When the Sc-Ti-Pt compound ScTiPt$_6$ (space group P4/mmm, no. 123) is calculated with DFT (r2SCAN), the interband ε2 (0.5 eV) is 15, the interband ε2 (0.75 eV) is 23, the interband ε2 (1 eV) is 29, the interband ε2 (1.25 eV) is 34, the interband ε2 (1.5 eV) is 34 and the interband ε2 (2 eV) is 33.

We ran DFT (r2SCAN) on a defect chalcopyrite ZnAl$_2$Se$_4$(100) slab (top layer a half-occupied layer of Se, then ZnAl$_2$) and found that its surface energy is 0.56 J/m².

We ran DFT (PBEsol) on CoPdAs (cobalt palladium arsenide) (space group Pnma, no. 62) and found that its volume is 13.2 Å³ per atom.

We ran hybrid DFT (HSE06) on the Hf-Co-Rh-Bi compound Hf$_2$CoRhBi$_2$ (space group Pm, no. 6) and found that its computed band gap is 0.95 eV.

When the (110) surface of Y2RuZn4 (space group P4/nmm) (ending in YZn2 over Zn) is calculated with DFT (r2SCAN), the work function is 4.16 eV.

When Bi2WO7 (space group Pc) is calculated with r2SCAN+rVV10, the computed least direct gap is 1.81 eV.

When B2 LiAg is calculated with DFT (r2SCAN), the computed band gap is 0.00 eV.

When Hf$_3$AuCN (space group P-3m1, no. 164) is calculated with DFT (r2SCAN), the absorption of a small sphere in water (400 to 700 nm) is 22 μm²/μm³ and the absorption of a small sphere in water (700 to 1350 nm) is 5.3 μm²/μm³.

We ran r2SCAN+rVV10 shifted to the HSE06 gap on C$_{11}$H$_{10}$BrF$_3$N$_2$O$_3$S (space group P-1, no. 2) and found that its refractive index at long wavelengths is 1.69, its electronic permittivity is 2.87, its refractive index at 589 nm is 1.73, its birefringence at long wavelengths is 0.364, its birefringence at 589 nm is 0.400 and its Abbe number is 31.

When IrWO$_6$ (iridium tungsten oxide) (space group P2$_1$/c, no. 14) (at 300 K) is calculated with DFT (r2SCAN) (remark: metallic, and in good metals electrons carry most of the heat; the lattice part leaves out scattering by electrons, so may be too high), the lattice thermal conductivity is 14 W/(m K), the isotopically pure lattice thermal conductivity is 14 W/(m K), the lattice thermal conductivity in 100 nm grains is 11 W/(m K), the lattice thermal diffusivity is 6.0 mm²/s, the isochoric heat capacity is 2.39 MJ/(m³ K) and the heat capacity weighted anharmonic linewidth percent of frequency is 1.7.

When La$_8$AsSe$_3$S$_4$ (space group R-3m, no. 166) is calculated with DFT (r2SCAN), the highest phonon energy is 33 meV.

When Cs$_6$AuH$_2$Br$_3$ (space group C2/m, no. 12) is calculated with hybrid DFT (HSE06), the computed least direct gap is 3.64 eV, the computed band gap with spin-orbit coupling is 3.52 eV and the computed least direct gap with spin-orbit coupling is 3.56 eV.